Simulation summary

According to r²SCAN with spin–orbit coupling, mobile electrons in trigonal CsK2HoP2O8 in #164 has a max. power factor/τ (T = 300 K) of 3.1 ×10¹⁰ W/(m K² s), a max. power factor/τ (T = 600 K) of 11 ×10¹⁰ W/(m K² s) and a max. power factor/τ (T = 900 K) of 21 ×10¹⁰ W/(m K² s).

According to DFT-r2SCAN, rhombohedral Zn3Hf in #166 has a N(EF) of 0.38 per eV per atom.